Calculations on TiV$_2$Ir$_9$ (space group P4/mmm) with r²SCAN yield a Fermi-level density of states of 0.44 per eV per atom.
With r²SCAN, we obtain for LaWMoSi$_2$C (space group Pmmm) a Fermi-level density of states of 0.40 per eV per atom.